Formula & Space group & Theory & Average linear thermal expansion coefficient at 300 K [ppm/K] & Average Grüneisen parameter at 300 K & Heat capacity at constant pressure (300 K) [J/(mol K)] & Entropy at 298.15 K [J/(mol K)] & measured \\
\hline
RuPt & P4/mmm & PET-OMAD-S (machine-learned potential) & 8.193 & 2.648 & 48.48 & 67.60 & - \\
chalcopyrite silver aluminum selenide (AgAlSe2) & I-42d & PET-OMAD-S (machine-learned potential) & 7.103 & 0.786 & 93.16 & 153.40 & - \\
yttrium oxide (Y2O3) & R-3c & r2SCAN & 5.939 & 1.102 & 102.40 & 102.10 & Y2O3 (bcc, Ia-3): Grüneisen parameter 1.09 (high-temperature value, thermal expansion); Y2O3 (bixbyite, Ia-3): linear thermal expansion coefficient 7.5 10⁻⁶/K (300 K); Y2O3 (cubic, Ia-3): heat capacity 99 J/(mol K), standard entropy 99 J/(mol K) (298 K) \\
ScPtBi & F-43m & PET-OMAD-S (machine-learned potential) & 10.44 & 1.835 & 72.99 & 115.38 & - \\